Calculated properties

Q: What does mBEEF give for CaSiPAs (I2_12_12_1, no. 24)?
A: The volume of the unit cell (Z = 4) is 371.1 Å³.

Q: What does LDA give for half-Heusler ScPdSb?
A: The volume of the unit cell is 243.5 Å³, the number of atoms in the cell is 12 and the volume per atom is 20.29 Å³.

Q: What does CHGNet 0.3.0 (machine-learned potential) give for Ni4Au (R-3m)?
A: The volume of the unit cell (hexagonal axes) is 188.7 Å³, the number of formula units Z is 3 and the volume per atom is 12.58 Å³.

Q: What does PBE give for IrCoCuAl (F-43m, no. 216)?
A: The volume of the unit cell (16 atoms) is 203.1 Å³ and the volume per atom is 12.70 Å³.